Cd₄SeS₃ (R3m, #160), fluorine-for-selenium substitution (FSe), in the growth environment that most promotes this defect; r2SCAN+rVV10 with HSE06 band edges; formation energy in the +1 charge state with the Fermi level at the valence band maximum: -0.37 eV; formation energy in the -1 charge state with the Fermi level at the valence band maximum: 2.79 eV
HgSe4 (P3121); HSE; calculated direct band gap: 1.83 eV
praseodymium rhodium boride (PrRh₃B₂) (P6/mmm, #191); r²SCAN; electronic density of states at the Fermi level N(E_F): 0.52 per eV per atom
cadmium zinc oxide (Cd₂Zn₃O₅) (R3m, #160); GGA-PBEsol; E_form: -1.2 eV atom⁻¹
Nb-Au compound Nb₂Au₃ (I4/mmm, #139); r²SCAN; average Bader charge of Nb: 1.09 e; average Bader charge of Au: -0.72 e
Sr2Ni2ZrS5 (C2/m), at 300 K; r²SCAN; median phonon MFP for thermal transport: 14 nm; median group velocity v_g of the heat carriers: 2.3 km s⁻¹; median heat-carrier lifetime: 5.6 ps
ScRu4Ga3 (Pmmm); r²SCAN; E_form: -0.4 eV atom⁻¹
Mo2Ni3Pt4 (C2/m); r²SCAN; bulk modulus: 272 GPa
matlockite-type BaClF; r²SCAN; electron mass m* in the basal (ab) plane: 0.47 m₀; electron mass parallel to the c-axis: 0.93 m₀
Co-Ru-Ga compound CoRuGa₂ (P4/mmm, #123); r²SCAN; d ln M/d ln V: 3.37; K: 193 GPa
barium zinc platinum oxide (Ba₃ZnPtO₆) (R3̄c, #167), platinum-site vacancy (VPt), in the growth environment that most promotes this defect; r2SCAN with HSE06 band edges (remark: further charges may be stable); defect formation energy at mid-gap: 0.40 eV
CsErP₄O₁₂ (P2₁/c, #14); r²SCAN; C44: 58.8 GPa; C55: 37.9 GPa; C66: 44.8 GPa; C15: -9.5 GPa; C25: -15.8 GPa; C35: -7.2 GPa